{"compound": "Ti3AlC2", "space_group": "P63/mmc", "system": "-3% biaxial strain in the (11-20) plane", "method": "DFT (PBEsol)", "density of states within about 0.4 eV of the Fermi level [states/eV per atom]": 0.315, "energy relative to the unstrained cell [meV/atom]": 28.16, "mean in-plane stress, positive in tension [GPa]": -12.65}
{"compound": "BaCa", "space_group": "#166", "system": "neutral N interstitial defect (N_i), 32-atom simulation cell", "method": "r2SCAN+SOC", "density of states within about 0.4 eV of the Fermi level [states/eV per atom]": 1.336}
{"compound": "Fe5Co3B8", "space_group": "#8", "method": "BEEF-vdW", "density of states within about 0.4 eV of the Fermi level [states/eV per atom]": 0.724, "spin polarisation near the Fermi level [%]": -56.96, "largest spin moment on one atom [μB]": 1.148}
{"compound": "Sc4IrAl3", "space_group": "#47", "system": "neutral Ir on the Sc site (Ir_Sc) (next to 4 Al, 4 Ir and 6 Sc), 32-atom simulation cell", "method": "HSE06 hybrid DFT", "density of states within about 0.4 eV of the Fermi level [states/eV per atom]": 0.312}